Calculated properties

| crystal | space group | functional | result |
|---|---|---|---|
| tetragonal Fe2AlSi | #123 | DFT-r2SCAN | bulk modulus 233 GPa |
| RhCu6Au | P4/mmm | DFT-r2SCAN | unscreened plasma energy of free electrons 5.41 eV; least unscreened plasma energy over polarisations 5.35 eV; plasmonic quality −ε1/ε2 at 633 nm 0.57; sunlight absorbed by an opaque piece 32 %; daylight through a 10 nm film 23 %; width of hyperbolic range 0.00 eV |
| monoclinic FeBi2SnO6 | #14 | DFT-HSE06 | net moment 0.40 μB per atom |
| Ca2Ag3TaO6 | C2/m | DFT-r2SCAN | electron density of states mass 0.67 m_e; effective density of conduction states at 300 K 1.4e+19 per cm³; distance to the next conduction band 2.06 eV; hole mass 2.6 m_e; hole density of states mass 9.9 m_e; effective density of valence states at 300 K 7.8e+20 per cm³ |